DFT results

- MoTiCN [P31m]: PBEsol+DMFT Sommerfeld coefficient 4.956 mJ/(mol K²)
- MoLi4O5 [I4]: r2SCAN+U, harmonic vibrational zero-point energy at the r2SCAN+U level 72.9 meV/atom, r2SCAN+U vibrational entropy S_vib at 298 K 159 J/(mol K), r2SCAN+U lattice heat capacity per unit volume at 298 K in the harmonic approximation 3.45 MJ/(m³·K)
- La2Zr2O7 [Fd-3m]: DFT-r2SCAN constant-volume heat capacity at 50 K 40 J/(mol K), constant-volume heat capacity at 100 K 101 J/(mol K), constant-volume heat capacity at 200 K 184 J/(mol K), constant-volume heat capacity at 298 K 222 J/(mol K), constant-volume heat capacity at 600 K 258 J/(mol K), constant-volume heat capacity at 1000 K 268 J/(mol K)
- chalcopyrite magnesium silicon phosphide (MgSiP2): DFT-r2SCAN vibrational contribution to the entropy at 50 K 4.8 J/(mol K), vibrational contribution to the entropy at 100 K 20.8 J/(mol K), vibrational contribution to the entropy at 200 K 56.4 J/(mol K), vibrational contribution to the entropy at 298 K 86.8 J/(mol K), vibrational contribution to the entropy at 600 K 149.6 J/(mol K), vibrational contribution to the entropy at 1000 K 199.2 J/(mol K)
- CoMoTi4 [Cmmm]: r2SCAN+DMFT at 600 K with a fixed double counting minimum of the magnetic-ion character at the VBM and at the CBM (DMFT, 0 if gapless or if the gap is set by a wide band) 0.00 %, electronic heat capacity coefficient by DMFT 26.82 mJ/(mol K²)
- ZrNbCo [Imma]: DFT-r2SCAN energy above the hull (EAH) 134 meV/atom, cohesive energy Ec 5.69 eV per atom, DOS(EF) 0.77 per eV per atom, band value of the electronic specific heat coefficient 5.40 mJ/(mol K²), mass per unit volume 7.91 g/cc
- GaNi2Mg2 [Immm]: DFT-r2SCAN energy above the hull (EAH) 49 meV/atom, cohesive energy Ec 3.39 eV per atom, DOS(EF) 0.44 per eV per atom, band value of the electronic specific heat coefficient 5.20 mJ/(mol K²), mass per unit volume 5.19 g/cc
- Pd8Ca [I4/mmm]: DFT-r2SCAN energy above the hull (EAH) 36 meV/atom, cohesive energy Ec 4.09 eV per atom, DOS(EF) 1.25 per eV per atom, band value of the electronic specific heat coefficient 26.64 mJ/(mol K²), mass per unit volume 10.4 g/cc
- Y5Ir2Pb [I4/mcm]: DFT-r2SCAN energy above the hull (EAH) 23 meV/atom, cohesive energy Ec 5.49 eV per atom, DOS(EF) 0.91 per eV per atom, band value of the electronic specific heat coefficient 17.20 mJ/(mol K²), mass per unit volume 8.31 g/cc, formation energy with SOC -0.785 eV per atom
- r-boron nitride (BN): r2SCAN+rVV10 constant-volume heat capacity at 50 K 1.4 J/(mol K), constant-volume heat capacity at 100 K 4.8 J/(mol K), constant-volume heat capacity at 200 K 12.2 J/(mol K), constant-volume heat capacity at 298 K 19.4 J/(mol K), constant-volume heat capacity at 600 K 35.0 J/(mol K), constant-volume heat capacity at 1000 K 43.2 J/(mol K); vs measured: heat capacity = 20.71 J/(mol K) (r-BN, 300 K)
- BiIn2As [I-42d]: r2SCAN+rVV10, harmonic, at constant volume constant-volume heat capacity at 298 K (r2SCAN, harmonic approximation) 96.4 J/(mol K)
- Pt2Pd3Co4 [C2/m]: PBEsol+DMFT Sommerfeld coefficient 236.25 mJ/(mol K²)
- AgMoCl6 [R-3], +2% uniaxial strain parallel to [1-100]: PBEsol+DMFT Sommerfeld coefficient 41.760 mJ/(mol K²)
- Al6CuRu2 [C2/m], Immm-type ordering: PBEsol+DMFT Sommerfeld coefficient 11.745 mJ/(mol K²)
- Y5SbSe5 [C2/m]: r2SCAN+rVV10 energy above the hull (EAH) 26 meV/atom, cohesive energy Ec 5.46 eV per atom, DOS(EF) 0.30 per eV per atom, band value of the electronic specific heat coefficient 7.7 mJ/(mol K²), mass per unit volume 5.42 g/cc, formation energy with SOC -2.005 eV per atom
- YCo4Sn12 [Im-3]: DFT-r2SCAN energy above the hull (EAH) 140 meV/atom, cohesive energy Ec 3.63 eV per atom, DOS(EF) 0.53 per eV per atom, band value of the electronic specific heat coefficient 21.1 mJ/(mol K²), mass per unit volume 7.56 g/cc, formation energy with SOC 0.028 eV per atom
- CuAu-ordered GaAs0.5P0.5: DFT-r2SCAN vibrational contribution to the entropy at 50 K 5.4 J/(mol K), vibrational contribution to the entropy at 100 K 17.6 J/(mol K), vibrational contribution to the entropy at 200 K 40.6 J/(mol K), vibrational contribution to the entropy at 298 K 57.6 J/(mol K), vibrational contribution to the entropy at 600 K 90.6 J/(mol K), vibrational contribution to the entropy at 1000 K 115.6 J/(mol K)
- Ga5Mn6 [P63/mmc]: DFT-r2SCAN energy above the hull (EAH) 32 meV/atom, cohesive energy Ec 3.24 eV per atom, DOS(EF) 0.48 per eV per atom, band value of the electronic specific heat coefficient 12.4 mJ/(mol K²), mass per unit volume 6.94 g/cc
- NbPd9Zn2 [P4/mmm]: DFT-r2SCAN energy above the hull (EAH) 36 meV/atom, cohesive energy Ec 4.25 eV per atom, DOS(EF) 0.69 per eV per atom, band value of the electronic specific heat coefficient 19.6 mJ/(mol K²), mass per unit volume 11.04 g/cc
- Bi2Ni4Ti3Sb2 [I-42m]: DFT-r2SCAN vibrational contribution to the entropy at 50 K 31 J/(mol K), vibrational contribution to the entropy at 100 K 107 J/(mol K), vibrational contribution to the entropy at 200 K 245 J/(mol K), vibrational contribution to the entropy at 298 K 344 J/(mol K), vibrational contribution to the entropy at 600 K 528 J/(mol K), vibrational contribution to the entropy at 1000 K 667 J/(mol K)
- ordered Ta0.75Nb0.25Mn [Pmmm]: DFT-r2SCAN energy above the hull (EAH) 13 meV/atom, cohesive energy Ec 5.49 eV per atom, DOS(EF) 0.23 per eV per atom, band value of the electronic specific heat coefficient 1.10 mJ/(mol K²), mass per unit volume 12.56 g/cc, formation energy with SOC -0.105 eV per atom
- Ni2Y2O5 [P21/m]: PET-OMat, harmonic, on a structure that the potential relaxed and DFT didn't upper-to-lower edge frequency ratio of the lowest phonon band gap (machine-learning potential, 1 if no gap) 1, vibrational zero-point energy calculated with a machine learning force field 57.1 meV/atom, vibrational entropy at 298 K by a learned potential 189.0 J/(mol K)
- Lu2SSe2 [Immm]: DFT-PBEsol lowest ω_opt(Γ) (< 0 if imaginary) 69.80 cm⁻¹, mean linear expansion coefficient α at 300 K 10.40 ppm/°C, Gruneisen gamma at 300 K 0.909, heat capacity Cp at 300 K 120.10 J/(mol K), entropy at 298.15 K 191.85 J/(mol K)
- Ga6Ho [P4/nbm]: DFT-r2SCAN energy above the hull (EAH) 0.0 meV/atom, DOS(EF) 0.15 per eV per atom, band value of the electronic specific heat coefficient 2.45 mJ/(mol K²), mass per unit volume 7.42 g/cc